First-principles data

MACE-MPA-0 (machine-learned potential) gives MnRuO3 [R3c] (remark: doubtful: it relaxed to a cell whose proportions differ from the given one's by over 8%) a unit cell volume (hexagonal axes, 30 atoms) of 332.7 Å³.
PBEsol predicts that orthorhombic Hg3ZnS2Te2 [No. 25] has a cell volume of 223.9 Å³, a number of atoms in the cell of 8 and a volume per atom of 27.98 Å³.